Simulation summary

Task: estimate the DFT-r2SCAN result for Bi₃HfNbO₉ [P2₁, monoclinic].
Answer: computed non-polar reference's band gap 2.90 eV

Q: What does DFT-r2SCAN give for Na₂Nb₄O₁₁ [Cc, monoclinic]?
A: The computed non-polar reference's band gap is 3.19 eV.

Task: estimate the r2SCAN+U result for Zn₂FeSbO₆ [R3, rhombohedral].
Answer: computed non-polar reference's band gap 2.53 eV